Calculated properties

LAK predicts that orthorhombic Pb2SbVO6 (space group #38) (remark: another spin order may be lower) has a net magnetic moment of 1.71 μB/formula unit. HSE06+D3 gives CdI2-type VCl2 (space group P-3m1) (remark: in its own antiferromagnetic order) a net moment of 0.00 μB/formula unit. r2SCAN gives cubic V6NiGa (space group #200) a magnetic moment of 2.83 μB per formula unit. r2SCAN+rVV10 gives monoclinic Sc4SbTe4 (space group #12) a total spin moment per formula unit of 0.00 μB. r2SCAN+rVV10 predicts that tetragonal Ba8AuAs5 (space group #82) has a magnetic moment of 0.00 μB/formula unit. HSE06 predicts that monoclinic ZnAs6 (space group #8) has a total spin moment per formula unit of 0.00 μB. r2SCAN+D3 predicts that rhombohedral Hg4BrCl (space group #160) has a total magnetic moment per formula unit of 0.00 μB. r2SCAN gives rhombohedral Rb2AgF (space group #166) a magnetic moment of 0.00 μB per formula unit.